First-principles data

Formula  Symmetry  Functional  Result
trigonal SnMg2O4  P-3m1  DFT-PBEsol  cell volume V (14 atoms) 168.8 Å³
rhombohedral Ga5InBSb7  R3m  DFT (LDA)  cell volume V (hexagonal axes, Z = 3) 1139 Å³
hexagonal ZnMg3Ca2  P6_3/mmc  DFT-r2SCAN  cell volume V 308.3 Å³; number of formula units Z 2
orthorhombic Cu3Ag  Cmmm  rSCAN  cell volume V 104.1 Å³; number of atoms in the cell 8
monoclinic Ag2RbF7  C2/c  DFT-r2SCAN  cell volume V 660.4 Å³; number of atoms in the cell 40
trigonal Ni2RhRu7  P3m1  PET-OMat-S (machine-learned potential)  cell volume V (Z = 1) 133.1 Å³
trigonal HgCd2SeTe2  P3m1  DFT-PBEsol  cell volume V 194.5 Å³; number of formula units Z 1; volume per atom 32.42 Å³
tetragonal B2PN  P-4m2  DFT-PBEsol  cell volume V 34.43 Å³; number of formula units Z 1
monoclinic ordered PbMg0.5Zn0.5Se2  Pm  PET-MAD-S 1.6 (machine-learned potential)  cell volume V (8 atoms) 248.2 Å³
MnCuGa  P-62m  DFT-r2SCAN  cell volume V 123.8 Å³; number of formula units Z 3
Co2PdNb4Se12  C2/m  r2SCAN+rVV10  cell volume V (38 atoms) 810.5 Å³
rhombohedral Ba4N2BrF  R-3m  r2SCAN+rVV10  cell volume V (hexagonal axes) 612.5 Å³; number of formula units Z 3
nantokite (CuCl)  -  DFT-PBEsol  cell volume V 149.9 Å³; number of atoms in the cell 8; volume per atom 18.74 Å³
trigonal Hg4Ti3B4  P-3m1  r2SCAN+rVV10  cell volume V 152.5 Å³; number of atoms in the cell 11
orthorhombic InAuAgBa2  Imm2  DFT-PBEsol  cell volume V 296.9 Å³; number of formula units Z 2; volume per atom 29.69 Å³
tetragonal HgF  I4/mmm  PBE0  cell volume V 158.2 Å³; number of atoms in the cell 8
monoclinic PNO  Cc  vdW-DF-C09  cell volume V (Z = 4) 141.5 Å³
HfTiCSe  P63mc  DFT-r2SCAN  cell volume V (8 atoms) 117.4 Å³
rhombohedral ordered Hg0.8Zn0.2Se0.4Te0.6  R3m  DFT-r2SCAN  cell volume V (hexagonal axes) 950.6 Å³; number of atoms in the cell 30
tetragonal Sr8O7  P4/mmm  r2SCAN+rVV10  cell volume V (15 atoms) 278.4 Å³; volume per atom 18.56 Å³
CuInGeSe4  C2  DFT-PBEsol  cell volume V (14 atoms) 348.2 Å³; volume per atom 24.87 Å³
monoclinic ordered Cs0.5Rb0.5GeF3  Pm  PBE0-1/3+SOC  cell volume V (10 atoms) 223.4 Å³
trigonal La2GeBr2  P-3m1  r2SCAN+D4  cell volume V 169.3 Å³; number of formula units Z 1
monoclinic SnCdSbAs  Cc  HSE06+D3  cell volume V (16 atoms) 479.7 Å³; volume per atom 29.98 Å³